Computed values

With r2SCAN+U, we obtain for NiV2O6·4H2O (space group C2/c, No. 15) (remark: elastically unstable) a stiffness matrix element C44 of 7.7 GPa, a stiffness matrix element C55 of 26.7 GPa, a stiffness matrix element C66 of 4.3 GPa, a stiffness matrix element C15 of -12.9 GPa, a stiffness matrix element C25 of -9.8 GPa and a stiffness matrix element C35 of -23.7 GPa.

With r2SCAN, we obtain for Y6CuS5 (space group C2/m) a stiffness matrix element C11 of 153 GPa, a stiffness matrix element C12 of 44.2 GPa, a stiffness matrix element C13 of 60.8 GPa, a stiffness matrix element C22 of 154 GPa, a stiffness matrix element C23 of 61.2 GPa and a stiffness matrix element C33 of 135 GPa.

Calculations on MgCO3 (space group P321) with r2SCAN yield a stiffness matrix element C11 of 256 GPa, a stiffness matrix element C12 of 75.5 GPa, a stiffness matrix element C13 of 56.9 GPa, a stiffness matrix element C33 of 172 GPa, a stiffness matrix element C44 of 32.7 GPa and a stiffness matrix element C14 of 17.1 GPa.

Calculations on Hf4FeCoP2 (space group Pm, No. 6) with r2SCAN yield a stiffness matrix element C11 of 306 GPa, a stiffness matrix element C12 of 114 GPa, a stiffness matrix element C13 of 91.3 GPa, a stiffness matrix element C22 of 259 GPa, a stiffness matrix element C23 of 128 GPa and a stiffness matrix element C33 of 253 GPa.

With r2SCAN, we obtain for CuV3(PO4)6 (space group R3, No. 146) a stiffness matrix element C15 of 1.2 GPa.

Calculations on Cu2HgSnSeS3 (space group Cm, No. 8) with r2SCAN yield a stiffness matrix element C46 of -0.1 GPa.

Calculations on CsPH2 (space group Imm2, No. 44) with r2SCAN+rVV10 (remark: elastically unstable) yield a stiffness matrix element C44 of -1.1 GPa, a stiffness matrix element C55 of 0.8 GPa and a stiffness matrix element C66 of 12.7 GPa.

Calculations on GeRuSe (space group Pmn21) with r2SCAN yield a stiffness matrix element C44 of 125 GPa, a stiffness matrix element C55 of 65.9 GPa and a stiffness matrix element C66 of 112 GPa.

Calculations on Sc2TiMnSi2 (space group P-4m2, No. 115) with r2SCAN yield a stiffness matrix element C11 of 146 GPa, a stiffness matrix element C12 of 76.5 GPa, a stiffness matrix element C13 of 61.2 GPa, a stiffness matrix element C33 of 205 GPa, a stiffness matrix element C44 of 69.3 GPa and a stiffness matrix element C66 of 92.4 GPa.

With r2SCAN, we obtain for Sc5Rh6In (space group Cmmm, No. 65) a stiffness matrix element C44 of 66.0 GPa, a stiffness matrix element C55 of 65.4 GPa and a stiffness matrix element C66 of 70.6 GPa.

Calculations on CrTi2O5 (space group P-1, No. 2) with r2SCAN+U yield a stiffness matrix element C24 of -34.8 GPa, a stiffness matrix element C25 of -6.1 GPa, a stiffness matrix element C26 of 1.5 GPa, a stiffness matrix element C34 of 13.0 GPa, a stiffness matrix element C35 of 2.9 GPa and a stiffness matrix element C36 of 8.5 GPa.

Calculations on Mn5GeSi2 (space group Amm2, No. 38) with r2SCAN yield a stiffness matrix element C11 of 313 GPa, a stiffness matrix element C12 of 39.6 GPa, a stiffness matrix element C13 of 40.6 GPa, a stiffness matrix element C22 of 270 GPa, a stiffness matrix element C23 of 128 GPa and a stiffness matrix element C33 of 272 GPa.

Calculations on palladium diarsenide (PdAs2) (space group C2/c, No. 15) with r2SCAN yield a stiffness matrix element C44 of 79.9 GPa, a stiffness matrix element C55 of 69.5 GPa, a stiffness matrix element C66 of 29.5 GPa, a stiffness matrix element C15 of -31.0 GPa, a stiffness matrix element C25 of -11.3 GPa and a stiffness matrix element C35 of -58.3 GPa.

With r2SCAN, we obtain for Ag2CuPtO4 (space group P2/m, No. 10) a stiffness matrix element C44 of 8.5 GPa, a stiffness matrix element C55 of 39.1 GPa, a stiffness matrix element C66 of 43.2 GPa, a stiffness matrix element C15 of 35.8 GPa, a stiffness matrix element C25 of 12.0 GPa and a stiffness matrix element C35 of 0.0 GPa.

Calculations on Ba3Bi2O8 (space group R-3m) with r2SCAN yield a stiffness matrix element C11 of 87.3 GPa, a stiffness matrix element C12 of 37.9 GPa, a stiffness matrix element C13 of 56.8 GPa, a stiffness matrix element C33 of 170 GPa, a stiffness matrix element C44 of 12.8 GPa and a stiffness matrix element C14 of -3.7 GPa.

With r2SCAN+rVV10, we obtain for protactinium(IV) chloride (PaCl4) (space group I41/amd, No. 141) a stiffness matrix element C11 of 117 GPa, a stiffness matrix element C12 of 17.8 GPa, a stiffness matrix element C13 of 22.3 GPa, a stiffness matrix element C33 of 43.5 GPa, a stiffness matrix element C44 of 17.2 GPa and a stiffness matrix element C66 of 13.7 GPa.